Q: What does DFT-PBEsol give for Cs2PbH4 (space group I4/mmm)?
A: The cell volume V (14 atoms) is 322.5 Å³.

Task: estimate the DFT-PBEsol result for Hf2BiN (space group P63/mmc).
Answer: cell volume V 137.7 Å³, number of atoms in the cell 8 and volume per atom 17.21 Å³